Computed values

Sr5CaO6 in C2/m, neutral Ca vacancy, Ca-rich by r2SCAN → formation enthalpy 8.62 eV
LiAuTl in P6<sub>3</sub>/mmc, No. 194 by r2SCAN → theoretical energy band gap 0.00 eV
Sr<sub>2</sub>CaGa in P4/mmm, No. 123 by r2SCAN → ΔE<sub>f</sub> -0.22 eV atom⁻¹
CdAl4As4Se in R3m by r2SCAN (remark: signs depend on the cell's orientation) → d<sub>15</sub> -0.2 pC/N, d<sub>22</sub> 0.1 pC/N, d<sub>31</sub> 0.0 pC/N, d<sub>33</sub> 0.5 pC/N